DFT-r2SCAN run on Ni2Ti2Si3 [Cmcm] finished: shear modulus = 90 GPa, Young's modulus E = 231 GPa
r2SCAN+rVV10 run on MgMnSe2 [Pna21] finished: shear modulus = 15.1 GPa, Young's modulus E = 41.2 GPa, Poisson ratio (ν) = 0.37, crystal density = 3.88 g/cm^3, bulk modulus of elasticity = 52.7 GPa, universal anisotropy factor A_U = 0.12